First-principles data

formula & space group & functional & result \\
\hline
La2FeZn2Ge4 & I4/mmm & r2SCAN meta-GGA & elastic constant (C11) 138 GPa; elastic constant (C12) 48.5 GPa; elastic constant (C13) 45.4 GPa; elastic constant (C33) 153 GPa; elastic constant (C44) 37.8 GPa; elastic constant (C66) 41.5 GPa \\
PbCu7W8O32 & C2 & HSE06 hybrid DFT & formation energy -1.65 eV/atom \\